crystal & space group & method & remark & result \\
\hline
Sn$_3$Se$_2$S$_2$ & C2/m, No. 12 & r²SCAN+rVV10 shifted to the HSE06 gap & - & calculated onset above band gap 0.60 eV; onset of direct absorption at 10 per μm 2.62 eV; direct absorption at 589 nm 5.1 per μm; efficiency of an ideal solar cell 0.5 μm thick by direct absorption 16.5 % \\
Na$_2$NiCl$_5$ & P2$_1$/m, No. 11 & r²SCAN+U+rVV10 shifted to the HSE06 gap & - & calculated onset above band gap 0.05 eV; onset of direct absorption at 10 per μm 1.73 eV; direct absorption at 589 nm 15 per μm; efficiency of an ideal solar cell 0.5 μm thick by direct absorption 29.4 % \\
CaLaTi$_2$O$_6$ & Pc, No. 7 & r²SCAN+U shifted to the HSE06 gap & - & calculated onset above band gap 0.38 eV; onset of direct absorption at 10 per μm 1.39 eV; efficiency of an ideal solar cell 0.5 μm thick by direct absorption 19.0 % \\
Ra$_2$NiPoO$_6$ & R$\bar{3}$m, No. 166 & r²SCAN+U shifted to the HSE06 gap & - & calculated onset above band gap 0.32 eV; onset of direct absorption at 10 per μm 2.65 eV; direct absorption at 589 nm 0.062 per μm; efficiency of an ideal solar cell 0.5 μm thick by direct absorption 15.5 % \\
Ba$_5$In$_2$Al$_2$IrO$_{13}$Cl & P6$_3$/mmc, No. 194 & r²SCAN shifted to the HSE06 gap & - & calculated onset above band gap 0.09 eV; onset of direct absorption at 10 per μm 3.01 eV; direct absorption at 589 nm 0.00 per μm; efficiency of an ideal solar cell 0.5 μm thick by direct absorption 16.5 % \\
CaNiOTe & P2$_1$/m, No. 11 & r²SCAN shifted to the HSE06 gap & - & calculated onset above band gap 0.20 eV; onset of direct absorption at 10 per μm 1.60 eV; efficiency of an ideal solar cell 0.5 μm thick by direct absorption 26.4 % \\
Cs4AgAuBr2 & I4/mmm & r²SCAN+rVV10 shifted to the HSE06 gap & - & calculated onset above band gap 0.01 eV; onset of direct absorption at 10 per μm 2.74 eV; direct absorption at 589 nm 7.0 per μm; efficiency of an ideal solar cell 0.5 μm thick by direct absorption 25.4 % \\
Rb$_2$CaMgSb$_2$ & P$\bar{4}$m2, No. 115 & r²SCAN+rVV10 shifted to the HSE06 gap & - & calculated onset above band gap 0.13 eV; onset of direct absorption at 10 per μm 2.70 eV; direct absorption at 589 nm 1.6 per μm; efficiency of an ideal solar cell 0.5 μm thick by direct absorption 21.0 % \\
Ra$_2$YV$_3$O$_8$ & Cmmm, No. 65 & r²SCAN+U shifted to the HSE06 gap & - & calculated onset above band gap 0.09 eV; onset of direct absorption at 10 per μm 2.45 eV; direct absorption at 589 nm 1.9 per μm; efficiency of an ideal solar cell 0.5 μm thick by direct absorption 27.6 % \\
AgHg$_2$BS$_4$ & Pmn2$_1$, No. 31 & r²SCAN shifted to the HSE06 gap & - & calculated onset above band gap 0.07 eV; onset of direct absorption at 10 per μm 2.80 eV; direct absorption at 589 nm 4.8 per μm; efficiency of an ideal solar cell 0.5 μm thick by direct absorption 27.3 % \\
K$_2$BaSiTe$_4$ & I$\bar{4}$2m, No. 121 & r²SCAN+rVV10 shifted to the HSE06 gap & - & calculated onset above band gap 0.99 eV; onset of direct absorption at 10 per μm 3.08 eV; direct absorption at 589 nm 0.036 per μm; efficiency of an ideal solar cell 0.5 μm thick by direct absorption 6.8 % \\
CsUTe2Cl & P21/m & r²SCAN+rVV10 shifted to the HSE06 gap & - & calculated onset above band gap 0.18 eV; direct absorption at 589 nm 6.5 per μm; efficiency of an ideal solar cell 0.5 μm thick by direct absorption 24.9 % \\
Li2Np2VS6 & C2/m & r²SCAN shifted to the HSE06 gap & - & calculated onset above band gap 0.07 eV; direct absorption at 589 nm 18 per μm; efficiency of an ideal solar cell 0.5 μm thick by direct absorption 31.1 % \\
Cu$_2$NiO$_4$ & C2/c, No. 15 & r²SCAN+U shifted to the HSE06 gap & - & calculated onset above band gap 0.12 eV; onset of direct absorption at 10 per μm 2.12 eV; direct absorption at 589 nm 9.4 per μm; efficiency of an ideal solar cell 0.5 μm thick by direct absorption 27.9 % \\
Ge$_3$As$_2$P & C2/m, No. 12 & r²SCAN+rVV10 shifted to the HSE06 gap & - & calculated onset above band gap 0.40 eV; onset of direct absorption at 10 per μm 2.30 eV; direct absorption at 589 nm 7.6 per μm; efficiency of an ideal solar cell 0.5 μm thick by direct absorption 23.6 % \\
K$_2$CePuO$_4$ & P2/m, No. 10 & r²SCAN+U shifted to the HSE06 gap & - & calculated onset above band gap 0.01 eV; onset of direct absorption at 10 per μm 2.85 eV; direct absorption at 589 nm 0.00 per μm; efficiency of an ideal solar cell 0.5 μm thick by direct absorption 14.4 % \\
ScGaI$_4$ & C2/m, No. 12 & r²SCAN+rVV10 shifted to the HSE06 gap & - & calculated onset above band gap 0.81 eV; onset of direct absorption at 10 per μm 2.31 eV; direct absorption at 589 nm 3.4 per μm; efficiency of an ideal solar cell 0.5 μm thick by direct absorption 12.7 % \\
PdCrO$_4$ & C2/c, No. 15 & r²SCAN shifted to the HSE06 gap & - & calculated onset above band gap 0.06 eV; onset of direct absorption at 10 per μm 2.57 eV; direct absorption at 589 nm 0.00 per μm; efficiency of an ideal solar cell 0.5 μm thick by direct absorption 12.0 % \\
NaGeVSe$_3$ & P2$_1$/m, No. 11 & r²SCAN+rVV10 shifted to the HSE06 gap & - & calculated onset above band gap 0.19 eV; onset of direct absorption at 10 per μm 1.38 eV; direct absorption at 589 nm 20 per μm; efficiency of an ideal solar cell 0.5 μm thick by direct absorption 0.2 % \\
Zr$_3$I$_2$Br$_4$ & P3m1, No. 156 & r²SCAN+rVV10 shifted to the HSE06 gap & - & calculated onset above band gap 0.81 eV; onset of direct absorption at 10 per μm 1.70 eV; efficiency of an ideal solar cell 0.5 μm thick by direct absorption 11.4 % \\
NaNpH2Cl8 & P-1 & r²SCAN+rVV10 shifted to the HSE06 gap & - & calculated onset above band gap 0.88 eV; onset of direct absorption at 10 per μm 3.61 eV; direct absorption at 589 nm 0.00 per μm; efficiency of an ideal solar cell 0.5 μm thick by direct absorption 3.3 % \\
K2LiPaTe4 & P2/m & r²SCAN+rVV10 shifted to the HSE06 gap & - & calculated onset above band gap 0.13 eV; onset of direct absorption at 10 per μm 1.99 eV; direct absorption at 589 nm 11 per μm; efficiency of an ideal solar cell 0.5 μm thick by direct absorption 25.3 % \\
lithium strontium uranium telluride Li₂Sr₂UTe₅ & #12 & r²SCAN+rVV10 shifted to the HSE06 gap & - & calculated onset above band gap 0.43 eV; onset of direct absorption at 10 per μm 2.16 eV; direct absorption at 589 nm 5.6 per μm; efficiency of an ideal solar cell 0.5 μm thick by direct absorption 18.5 % \\
PbIBr (lead bromide iodide) & Pnma, No. 62 & r²SCAN shifted to the HSE06 gap with spin–orbit coupling & - & calculated onset above band gap 0.16 eV; onset of direct absorption at 10 per μm 2.83 eV; direct absorption at 589 nm 0.00 per μm; efficiency of an ideal solar cell 0.5 μm thick by direct absorption 8.9 % \\
ScVO3 & Pnma & r²SCAN+U shifted to the HSE06 gap & - & calculated onset above band gap 0.05 eV; onset of direct absorption at 10 per μm 2.78 eV; direct absorption at 589 nm 0.00 per μm; efficiency of an ideal solar cell 0.5 μm thick by direct absorption 7.6 % \\
Sr$_3$RuN$_3$ & Cmcm, No. 63 & r²SCAN shifted to the HSE06 gap & - & calculated onset above band gap 0.17 eV; onset of direct absorption at 10 per μm 1.43 eV; direct absorption at 589 nm 25 per μm; efficiency of an ideal solar cell 0.5 μm thick by direct absorption 25.0 % \\
FrPrTe$_2$ & R$\bar{3}$m, No. 166 & r²SCAN+rVV10 shifted to the HSE06 gap & 4f levels left out & calculated onset above band gap 0.69 eV; onset of direct absorption at 10 per μm 2.67 eV; direct absorption at 589 nm 0.00 per μm; efficiency of an ideal solar cell 0.5 μm thick by direct absorption 7.5 % \\
KPbAs & P6$_3$mc, No. 186 & r²SCAN+rVV10 shifted to the HSE06 gap & - & calculated onset above band gap 0.20 eV; onset of direct absorption at 10 per μm 1.71 eV; direct absorption at 589 nm 20 per μm; efficiency of an ideal solar cell 0.5 μm thick by direct absorption 17.8 % \\
NbBr$_3$ (niobium tribromide) & P$\bar{1}$, No. 2 & r²SCAN+rVV10 shifted to the HSE06 gap & - & calculated onset above band gap 0.09 eV; onset of direct absorption at 10 per μm 1.57 eV; direct absorption at 589 nm 1.0 per μm; efficiency of an ideal solar cell 0.5 μm thick by direct absorption 27.8 % \\
Tb$_2$HfS$_5$ & Pnma, No. 62 & r²SCAN shifted to the HSE06 gap & 4f levels left out & calculated onset above band gap 0.55 eV; onset of direct absorption at 10 per μm 3.25 eV; direct absorption at 589 nm 0.17 per μm; efficiency of an ideal solar cell 0.5 μm thick by direct absorption 11.4 % \\
BaCu$_2$GeS$_4$ & I222, No. 23 & r²SCAN shifted to the HSE06 gap & - & calculated onset above band gap 0.96 eV; onset of direct absorption at 10 per μm 3.32 eV; direct absorption at 589 nm 0.47 per μm; efficiency of an ideal solar cell 0.5 μm thick by direct absorption 13.2 % \\
Cs4 Na1 Rb1 Sb2 & P$\bar{6}$m2 & r²SCAN+rVV10 shifted to the HSE06 gap & - & calculated onset above band gap 0.57 eV; onset of direct absorption at 10 per μm 1.54 eV; direct absorption at 589 nm 25 per μm; efficiency of an ideal solar cell 0.5 μm thick by direct absorption 13.4 % \\